- Pb3Si5Ge8 (space group R3m): DFT-PBEsol cell volume (hexagonal axes, Z = 3) 1189 Å³, volume per atom 24.77 Å³